Simulation summary

| formula | symmetry | case | functional | remark | result |
|---|---|---|---|---|---|
| CaAg₂GeS₄ | I222, orthorhombic | +1.5% axial strain along [100] at fixed cross-section | SevenNet-0 (machine-learned potential) | without LO-TO splitting | highest optical phonon frequency at Γ 348 cm⁻¹ |
| CuMgNiCoSe₄ | P3m1, trigonal | - | r2SCAN+rVV10 | - | atomic volume 19.1 Å^3/atom |